barium lanthanum copper telluride (BaLaCuTe3) [Pnma] | r²SCAN+rVV10 (remark: without LO-TO splitting) | highest Γ-point phonon frequency: 162 cm⁻¹
Gd2MoO3(SeO3)3 [P-1] | DFT-r2SCAN (remark: without LO-TO splitting) | highest Γ-point phonon frequency: 937 cm⁻¹
In6N2P2SbAs [P1] | DFT-PBEsol (remark: without LO-TO splitting) | highest Γ-point phonon frequency: 504 cm⁻¹
Li2Be2PBi [P4mm] | DFT-HSE06 (remark: without LO-TO splitting) | highest Γ-point phonon frequency: 539 cm⁻¹